1. schafarzikite-type MnSb₂O₄: r2SCAN+U vibrational contribution to the entropy at 50 K 21.0 J/(mol K), vibrational contribution to the entropy at 100 K 57.4 J/(mol K), vibrational contribution to the entropy at 200 K 123.2 J/(mol K), vibrational contribution to the entropy at 298 K 175.7 J/(mol K), vibrational contribution to the entropy at 600 K 284.2 J/(mol K), vibrational contribution to the entropy at 1000 K 369.6 J/(mol K)
2. Ca₃Pt₂Au (P4/mmm): r²SCAN E above hull 33 meV per atom, cohesive energy 4.42 eV/atom, electronic density of states at the Fermi level N(E_F) 0.30 per eV per atom, bare Sommerfeld coefficient 4.32 mJ/(mol K²), calculated density 9.00 g/cm³, heat of formation with spin-orbit effects included -0.864 eV/atom
3. MnB₄ (Pnnm): r²SCAN E above hull 0.0 meV per atom, cohesive energy 5.83 eV/atom, electronic density of states at the Fermi level N(E_F) 0.05 per eV per atom, bare Sommerfeld coefficient 0.65 mJ/(mol K²), calculated density 4.53 g/cm³ [experimental value: MnB4 (monoclinic): density 4.45 g/cm³ (theoretical density from lattice)]
4. Fe₆PdCuAl₈ (P4/mmm): r2SCAN+DMFT at 600 K with a fixed double counting magnetic-ion contribution to the states at the poorer edge of the DMFT gap (0 if there is no gap or a wide band sets it) 0.00 %, electronic heat capacity coefficient by DMFT 56 mJ/(mol K²)
5. BaIr6In12 (R-3m): r²SCAN E above hull 35 meV per atom, cohesive energy 4.17 eV/atom, electronic density of states at the Fermi level N(E_F) 0.35 per eV per atom, bare Sommerfeld coefficient 15.6 mJ/(mol K²), calculated density 10.61 g/cm³, heat of formation with spin-orbit effects included -0.288 eV/atom
6. MgHfRhGa (F-43m): PBEsol+DMFT electronic specific heat coefficient C_el/T 5.468 mJ/(mol K²)
7. La₂Au₁₂Si₇ (P-3): r²SCAN E above hull 71 meV per atom, cohesive energy 4.17 eV/atom, electronic density of states at the Fermi level N(E_F) 0.27 per eV per atom, bare Sommerfeld coefficient 13.2 mJ/(mol K²), calculated density 12.13 g/cm³, heat of formation with spin-orbit effects included -0.309 eV/atom
8. Sc2Mn5AlB2 (P4/mbm): r²SCAN E above hull 63 meV per atom, cohesive energy 4.35 eV/atom, electronic density of states at the Fermi level N(E_F) 0.55 per eV per atom, bare Sommerfeld coefficient 12.9 mJ/(mol K²), calculated density 5.29 g/cm³
9. cubic perovskite SmNiO₃, started as Pm-3m: PBEsol+DMFT electronic specific heat coefficient C_el/T 6.745 mJ/(mol K²)
10. Ta₃SBr₇ (Cm): r2SCAN+rVV10 vibrational contribution to the entropy at 50 K 48 J/(mol K), vibrational contribution to the entropy at 100 K 143 J/(mol K), vibrational contribution to the entropy at 200 K 292 J/(mol K), vibrational contribution to the entropy at 298 K 392 J/(mol K), vibrational contribution to the entropy at 600 K 578 J/(mol K), vibrational contribution to the entropy at 1000 K 716 J/(mol K)
11. Ti₂Co₄CuRh (P4/mmm), at 10 GPa: PBEsol+DMFT (remark: doubtful: the k-mesh, or the interpolation on it, may be too coarse) electronic specific heat coefficient C_el/T 29.960 mJ/(mol K²)
12. HfIrGa (Pnma): r²SCAN E above hull 44 meV per atom, cohesive energy 6.32 eV/atom, electronic density of states at the Fermi level N(E_F) 0.46 per eV per atom, bare Sommerfeld coefficient 3.30 mJ/(mol K²), calculated density 14.39 g/cm³, heat of formation with spin-orbit effects included -0.880 eV/atom